intermetallic MnV3Cr3Ru (Pmmm) by DFT-r2SCAN (remark: doubtful: a missing or small moment may come from starting with too little spin, or none) → unit cell volume (Z = 1) 97.00 Å³
HfZrO4 (HZO) (P4/mmm) by CHGNet 0.3.0 (machine-learned potential) → cell volume V (6 atoms) 66.75 Å³